At the r2SCAN+rVV10 level, the (11-20) surface plane of hexagonal In2Bi (P63/mmc) (terminated by In2Bi over In2Bi) shows a work function of 4.00 eV. At the PBEsol level, a silicon atom occupying a germanium lattice site (site 2 of 3) in monoclinic ScGe2 (C2/c) (1 in 32) shows a substitution energy E_sub of 0.11 eV. According to EAM (force field), orthorhombic CuPtNi2Al2 (Amm2) (-0.8% uniaxial strain along [001]) has an average volume per atom of 13.2 Å3/atom. According to r2SCAN+rVV10, tetragonal Cs2ThI2Br4 (I4/mmm) has an electric field gradient Vzz at Br of 2.08 ×10²¹ V/m², a ηQ(Br) of 0.38, a Br NQCC (absolute value) of 15.5 MHz and a highest zero-field quadrupole resonance frequency of the Br nuclei of 7.94 MHz. At the r2SCAN with HSE06 band edges level, RhGe on CdSe(10-10) (remark: this method failed a lab check: a barrier's change between two contacts on one III–V crystal; this method failed a lab check: a barrier's change between two nitrides or other such compounds on Si or Ge) shows an electron Schottky barrier of 0.145 eV and a hole Schottky barrier of 1.27 eV. At the r2SCAN level, orthorhombic Ca5Ga2As6 (Pbam) shows an E above hull of 0.0 meV atom⁻¹, an atomisation energy per atom of 3.69 eV per atom and a calculated density of 4.22 g cm⁻³. Experimentally, it has a density of 4.11 g/cm³ (orthorhombic, directly measured). According to r2SCAN+U shifted to the HSE06 gap, triclinic Ca8Fe5Al3O20 (P1) has a n(0) of 1.92, a high-frequency relative permittivity of 3.70, an index of refraction n for 589 nm light of 1.97, a Δn(λ → ∞) of 0.095, a birefringence value (Δn) at λ = 589 nm of 0.110 and an Abbe no. of 25. At the r2SCAN level, tetragonal Nb6VPd (I4/mmm) shows a magnetic moment of 0.00 μB/atom. At the HSE06 level, triclinic KPbPtBr6 (P1) shows a max abs(m) in Pt atomic spheres of 0.51 μ_B and a max abs(m) in Br atomic spheres of 0.16 μ_B. At the r2SCAN level, trigonal Ba3YNb2O9 (P-3m1) shows an electric field gradient Vzz at Y of -2.08 ×10²¹ V/m², a ηQ(Y) of 0.00, an electric field gradient Vzz at Nb of 0.38 ×10²¹ V/m², a ηQ(Nb) of 0.00, a Nb NQCC (absolute value) of 2.96 MHz and a highest zero-field quadrupole resonance frequency of the Nb nuclei of 0.493 MHz. According to r2SCAN+rVV10, rhombohedral InSiPS (R3m) has a formation energy of -0.35 eV per atom. According to r2SCAN+SOC, K3Sc3ZrSe8 (R-3m) has a magnitude of the valence-band spin splitting of 0.00 meV, a linear spin-splitting coefficient for holes of 0.00 eV Å, a conduction-band spin splitting of 0.00 meV and a CB spin-splitting coefficient α of 0.00 eV Å. At the r2SCAN level, monoclinic CaMg9Zn3 (C2/m) shows an imaginary part of the interband dielectric function at 0.5 eV of 147, an imaginary part of the interband dielectric function at 0.75 eV of 76, an imaginary part of the interband dielectric function at 1 eV of 59, an imaginary part of the interband dielectric function at 1.25 eV of 44, an imaginary part of the interband dielectric function at 1.5 eV of 32 and an imaginary part of the interband dielectric function at 2 eV of 17. According to r2SCAN with HSE06's shift, a-(SnO2)0.453(ZnO)0.442(Al2O3)0.105 (remark: a learned potential made the glass) has a real part of the refractive index at 633 nm of 1.997. According to HSE06, orthorhombic SrCaCdP2 (Cmc21) has a calculated band gap Eg of 1.75 eV. At the r2SCAN+rVV10 level, the Sb2Te3(0001)/Zn2SiO4(21-31) interface shows an ideal work of separation of 0.440 J/m^2, a shortest distance across the interface of 2.66 Å and an interface dipole of -1.12 eV. At the r2SCAN level, an amorphous SiO2/HfO2 stack with an oxide layer whose cations are 75% yttrium and 25% cerium (remark: a learned potential made the glass) shows a gate threshold voltage shift of -0.280 V, an added stack thickness Δt of 2.65 Å and a relative energy per cation (crystalline oxide = 0) of 0.133 eV. According to r2SCAN+rVV10, monoclinic RbNaMoS4 (P21/m) has a formation energy of -1.04 eV per atom. At the r2SCAN level, a-(La2O3)0.108(Ta2O5)0.082(Bi2O3)0.076(TeO2)0.734 (remark: a learned potential made the glass) shows a DC dielectric constant of 20.478. According to r2SCAN+rVV10, Sn2GeTe3 (P-3m1) has a nearest-neighbour bond length d(Ge–Te) of 3.01 Å and a nearest-neighbour bond length d(Sn–Te) of 3.14 Å. According to r2SCAN+rVV10, a-Ge31Sb33Te36 (at.%) (remark: a learned potential made the glass; this method failed its lab check; its conductivities tend to be low) has an Allen–Feldman thermal conductivity κAF at room temperature of 0.163 W/m·K and a coefficient of thermal diffusivity at room temperature of 0.127 mm²/s. At the r2SCAN level, orthorhombic Y2RuSi (Amm2) shows a bulk elastic modulus of 88 GPa. According to PET-MAD, harmonic, on a structure that the potential relaxed and DFT didn't, orthorhombic Ni5B3 (Cmcm) has a lowest Γ-point optical phonon frequency from a machine-learned potential (negative if imaginary) of 102 cm⁻¹, a highest zone-centre mode wavenumber from an ML force field neglecting LO/TO splitting of 708 cm⁻¹, a minimum phonon frequency over cell-doubling q-points with a machine-learned interatomic potential (negative values denote imaginary frequencies) of 53 cm⁻¹, a most negative phonon frequency (MLIP, 0 if no imaginary modes) of 0 cm⁻¹, a highest phonon frequency from a machine-learned interatomic potential of 722 cm⁻¹ and a mean phonon frequency ⟨ω⟩ (MLIP) of 326 cm⁻¹. According to r2SCAN+U, triclinic CrTi6O12 (P-1) has an average QTAIM charge of Cr of 1.91 e, an average QTAIM charge of Ti of 2.23 e and an average QTAIM charge of O of -1.27 e.